Computed values

r2SCAN run on Ta-Nb-Sn compound TaNbSn (No. 107) finished: density = 11.40 g/cm^3, formation energy ΔEcp relative to the most competing phases = 33 meV/atom, cohesion energy = 5.95 eV/atom, density of states at the Fermi level = 0.39 per eV per atom
r2SCAN run on Pd-Pt-Ag compound PdPtAg (No. 44) finished: volume = 15.7 Å³ per atom
HSE06 run on wurtzite-stannite copper zinc tin sulfide finished: calculated E_gap = 1.22 eV
r2SCAN run on EuNbO4 (europium orthoniobate) (No. 13) finished: density = 7.06 g/cm^3, formation energy ΔEcp relative to the most competing phases = 120 meV/atom, cohesion energy = 6.37 eV/atom
PBE run on CrMnB (Ima2) finished: density = 7.19 g/cm^3, formation energy ΔEcp relative to the most competing phases = -8 meV/atom, cohesion energy = 5.15 eV/atom, density of states at the Fermi level = 0.92 per eV per atom
r2SCAN run on SrBeO2 (strontium beryllium oxide) (No. 167) finished: E_form = -2.97 eV/atom
r2SCAN run on K2VO(O2)2F (Pnma) finished: net spin moment = 0.00 μ_B/atom
r2SCAN run on hexagonal WC (P-6m2) finished: room-temperature resistivity = 12.8 micro-ohm cm [experiment: resistivity 19.2 μΩ cm (WC type)]